DFT results

Task: estimate the hybrid DFT (HSE06) result for V(O) in anatase (titanium(IV) oxide) (remark: further charges may be stable).
Answer: transition level below conduction band (+2/+1) 0.02 eV and transition level below conduction band (+1/0) 0.00 eV

Q: What does DFT (r2SCAN) give for ScInAlN3 in P3m1 (uniaxially strained by -0.75% along [1-100])?
A: The lowest optical phonon at the zone centre (negative if imaginary) is 135.1 cm⁻¹, the mean lattice thermal conductivity at 300 K is 9.321 W/(m K), the lattice thermal conductivity across the c axis at 300 K is 9.790 W/(m K), the lattice thermal conductivity along the c axis at 300 K is 8.383 W/(m K) and the mean lattice thermal conductivity at 300 K with a single isotope of each element is 9.326 W/(m K).

Task: estimate the r2SCAN with HSE06 band edges result for O vacancy in Dy2OS2 in P21/c (remark: further charges may be stable).
Answer: zero phonon line (electron capture at charge +2) 1.78 eV, relaxation energy (electron capture at charge +2) 0.65 eV, mean phonon energy (electron capture at charge +2) 25 meV, lower bound on the Huang Rhys factor (electron capture at charge +2) 25.9, classical barrier to nonradiative capture (electron capture at charge +2) 0.49 eV and emission peak if radiative (electron capture at charge +2) 1.13 eV

Q: What does r2SCAN on a learned potential's paths give for silver vacancy hopping in wurtz-stannite Ag2CdSiS4 (ion charge: 1, path: the easiest that leads in all three directions)?
A: The migration barrier in all three directions is 1.21 eV.

Task: estimate the DFT (r2SCAN) result for FeNiZn2 in P4/mmm.
Answer: resistivity times mean free path along worst axis 11.2 ×10⁻¹⁶ Ω m² and spin polarisation of current 56 %

Task: estimate the r2SCAN+U and HSE06 result for langasite-type Sr3Fe3TaSi2O14.
Answer: largest shear thickness coupling k2 5.2 %, largest clamped film e31f 0.66 C/m² and largest harvesting figure 3.9 GPa

Task: estimate the DFT (r2SCAN) result for Cu9Au2Ge in P4/mmm.
Answer: volume 12.8 Å³ per atom

Task: estimate the r2SCAN+rVV10 result for CsYIn2Cl6 in R3.
Answer: electrons per atom (filled shells, Cl 3p) 5.5 and band centre from the valence band top (filled shells, Cl 3p) -2.43 eV

Q: What does DD-RSH-CAM give for V(O) in Ba3ZnON2 in P4/mmm (remark: further charges may be stable)?
A: The transition level above valence band (+2/+1) is 0.37 eV, the transition level below conduction band (+2/+1) is 1.40 eV, the transition level above valence band (+1/0) is 1.50 eV and the transition level below conduction band (+1/0) is 0.27 eV.

Q: What does DFT (LDA) give for FeSi2 in Fm-3m (+1.5% shear strain between [110] and [001])?
A: The density of states within about 0.2 eV of the Fermi level is 0.859 states/eV per atom and the mean Fermi velocity is 4.106 10⁵ m/s.

Task: estimate the DFT (r2SCAN) result for Y2CuZn3Ga4 in P-4m2.
Answer: states at the Fermi level per eV per atom of its element (Y 4d) 0.65, states at the Fermi level per eV per atom of its element (Cu 3d) 0.11, states at the Fermi level per eV per atom of its element (Zn 3d) 0.016, states at the Fermi level per eV per atom of its element (Ga 4s) 0.039 and states at the Fermi level per eV per atom of its element (Ga 4p) 0.31

Q: What does r2SCAN+rVV10 give for SbBO3 in P21/c?
A: The electron density of states mass is 1.0 m_e, the effective density of conduction states at 300 K is 2.5e+19 per cm³, the distance to the next conduction band is 1.04 eV, the hole mass is 1.8 m_e, the hole density of states mass is 1.9 m_e and the effective density of valence states at 300 K is 6.7e+19 per cm³.

Q: What does DFT (r2SCAN) give for Sc3RuPt2 in P-3m1?
A: The unscreened plasma energy of free electrons is 5.67 eV, the lowest plasmon is 11.89 eV, the plasmonic quality −ε1/ε2 at 633 nm is 0.45, the sunlight absorbed by an opaque piece is 39 %, the daylight through a 10 nm film is 45 % and the width of hyperbolic range is 0.00 eV.

Task: estimate the r2SCAN+D3(BJ) result for C6H4FNO in P21.
Answer: volume 10.0 Å³ per atom

Q: What does r2SCAN+rVV10 give for Fm-3m ZrN(100) on Fm-3m PbSe(100) (remark: this method failed a lab check: work of separation)?
A: The work of separation is 0.96 J/m².

Task: estimate the DFT (r2SCAN) result for LaCr2Si2C in P4/mmm.
Answer: formation energy -0.42 eV per atom